Q: What does r²SCAN give for ScAu₅ in C2/m?
A: The Im ε_inter at ħω = 3 eV is 17 and the Im ε_inter at ħω = 5 eV is 7.1.

Task: estimate the r²SCAN result for YZr2Cu6 in P6/mmm.
Answer: Im ε_inter at ħω = 0.5 eV 88, Im ε_inter at ħω = 0.75 eV 64, Im ε_inter at ħω = 1 eV 47, Im ε_inter at ħω = 1.25 eV 41, Im ε_inter at ħω = 1.5 eV 30 and Im ε_inter at ħω = 2 eV 14

Task: estimate the r²SCAN result for Ca₄LaIn₅ in P4/mmm.
Answer: Im ε_inter at ħω = 3 eV 8.1 and Im ε_inter at ħω = 5 eV 4.7

Task: estimate the r²SCAN result for Mg₅Ag₄Ga in P4/mmm.
Answer: Im ε_inter at ħω = 0.5 eV 75, Im ε_inter at ħω = 0.75 eV 29, Im ε_inter at ħω = 1 eV 19, Im ε_inter at ħω = 1.25 eV 35, Im ε_inter at ħω = 1.5 eV 25 and Im ε_inter at ħω = 2 eV 17

Q: What does r²SCAN give for Hf₃TiN in C2/m?
A: The Im ε_inter at ħω = 0.5 eV is 41, the Im ε_inter at ħω = 0.75 eV is 29, the Im ε_inter at ħω = 1 eV is 31, the Im ε_inter at ħω = 1.25 eV is 26, the Im ε_inter at ħω = 1.5 eV is 18 and the Im ε_inter at ħω = 2 eV is 20.

Q: What does r²SCAN give for CaMg₁₄Zr in P6̄m2?
A: The Im ε_inter at ħω = 3 eV is 5.8 and the Im ε_inter at ħω = 5 eV is 1.9.

Task: estimate the r²SCAN result for ordered NiGa₀.₂₅Al₀.₇₅ in R3.
Answer: Im ε_inter at ħω = 3 eV 14 and Im ε_inter at ħω = 5 eV 10

Task: estimate the r²SCAN result for HfZrSbAs in P6₃mc.
Answer: Im ε_inter at ħω = 0.5 eV 53, Im ε_inter at ħω = 0.75 eV 40, Im ε_inter at ħω = 1 eV 33, Im ε_inter at ħω = 1.25 eV 28, Im ε_inter at ħω = 1.5 eV 21 and Im ε_inter at ħω = 2 eV 16

Task: estimate the r²SCAN result for W3B2 in Immm.
Answer: Im ε_inter at ħω = 3 eV 18 and Im ε_inter at ħω = 5 eV 13

Q: What does r²SCAN give for SrRh6B4 in P6/mmm?
A: The Im ε_inter at ħω = 3 eV is 8.2 and the Im ε_inter at ħω = 5 eV is 8.4.

Task: estimate the r²SCAN result for ScCoB2 in Pnma.
Answer: Im ε_inter at ħω = 0.5 eV 22, Im ε_inter at ħω = 0.75 eV 27, Im ε_inter at ħω = 1 eV 26, Im ε_inter at ħω = 1.25 eV 30, Im ε_inter at ħω = 1.5 eV 31 and Im ε_inter at ħω = 2 eV 17

Q: What does r²SCAN give for Nb₁₀Ga₆C in P3̄1m?
A: The Im ε_inter at ħω = 0.5 eV is 59, the Im ε_inter at ħω = 0.75 eV is 45, the Im ε_inter at ħω = 1 eV is 34, the Im ε_inter at ħω = 1.25 eV is 26, the Im ε_inter at ħω = 1.5 eV is 26 and the Im ε_inter at ħω = 2 eV is 26.

Task: estimate the r²SCAN result for LaPd2Al in Pnma.
Answer: Im ε_inter at ħω = 3 eV 12 and Im ε_inter at ħω = 5 eV 6.0

Q: What does r²SCAN give for Hf₄AlGe in I422?
A: The Im ε_inter at ħω = 3 eV is 16 and the Im ε_inter at ħω = 5 eV is 7.5.

Q: What does r2SCAN+rVV10 give for Y₂NiTe in R3m?
A: The Im ε_inter at ħω = 0.5 eV is 34, the Im ε_inter at ħω = 0.75 eV is 33, the Im ε_inter at ħω = 1 eV is 22, the Im ε_inter at ħω = 1.25 eV is 26, the Im ε_inter at ħω = 1.5 eV is 14 and the Im ε_inter at ħω = 2 eV is 10.

Q: What does r²SCAN give for V₂MoAl in P4/mmm?
A: The Im ε_inter at ħω = 0.5 eV is 51, the Im ε_inter at ħω = 0.75 eV is 48, the Im ε_inter at ħω = 1 eV is 40, the Im ε_inter at ħω = 1.25 eV is 30, the Im ε_inter at ħω = 1.5 eV is 30 and the Im ε_inter at ħω = 2 eV is 29.

Task: estimate the r²SCAN result for YFeNi₄ in P6̄m2.
Answer: Im ε_inter at ħω = 0.5 eV 66, Im ε_inter at ħω = 0.75 eV 63, Im ε_inter at ħω = 1 eV 54, Im ε_inter at ħω = 1.25 eV 43, Im ε_inter at ħω = 1.5 eV 30 and Im ε_inter at ħω = 2 eV 24

Q: What does r2SCAN+rVV10 give for NiZrTe₂ in Cmce?
A: The Im ε_inter at ħω = 0.5 eV is 17, the Im ε_inter at ħω = 0.75 eV is 19, the Im ε_inter at ħω = 1 eV is 16, the Im ε_inter at ħω = 1.25 eV is 10, the Im ε_inter at ħω = 1.5 eV is 11 and the Im ε_inter at ħω = 2 eV is 10.

Task: estimate the r²SCAN result for Ir₅In₂B₄ in Cm.
Answer: Im ε_inter at ħω = 0.5 eV 38, Im ε_inter at ħω = 0.75 eV 24, Im ε_inter at ħω = 1 eV 25, Im ε_inter at ħω = 1.25 eV 20, Im ε_inter at ħω = 1.5 eV 17 and Im ε_inter at ħω = 2 eV 17

Q: What does r²SCAN give for Sc₂GeP in Cmcm?
A: The Im ε_inter at ħω = 0.5 eV is 21, the Im ε_inter at ħω = 0.75 eV is 17, the Im ε_inter at ħω = 1 eV is 13, the Im ε_inter at ħω = 1.25 eV is 13, the Im ε_inter at ħω = 1.5 eV is 14 and the Im ε_inter at ħω = 2 eV is 14.

Q: What does r²SCAN give for La2IrPt3Al4 in P-4m2?
A: The Im ε_inter at ħω = 0.5 eV is 55, the Im ε_inter at ħω = 0.75 eV is 51, the Im ε_inter at ħω = 1 eV is 36, the Im ε_inter at ħω = 1.25 eV is 30, the Im ε_inter at ħω = 1.5 eV is 23 and the Im ε_inter at ħω = 2 eV is 14.

Task: estimate the r2SCAN+rVV10 result for Ag₂InSiTe₄ in Fmm2.
Answer: Im ε_inter at ħω = 0.5 eV 0.03, Im ε_inter at ħω = 0.75 eV 0.65, Im ε_inter at ħω = 1 eV 1.4, Im ε_inter at ħω = 1.25 eV 2.8, Im ε_inter at ħω = 1.5 eV 4.1 and Im ε_inter at ħω = 2 eV 3.7

Task: estimate the r2SCAN+rVV10 result for La₈Bi₄AsTe₃ in R3̄m.
Answer: Im ε_inter at ħω = 3 eV 10 and Im ε_inter at ħω = 5 eV 10

Task: estimate the r²SCAN result for Y₁₀Sn₃Sb₃ in P6̄2m.
Answer: Im ε_inter at ħω = 3 eV 12 and Im ε_inter at ħω = 5 eV 9.5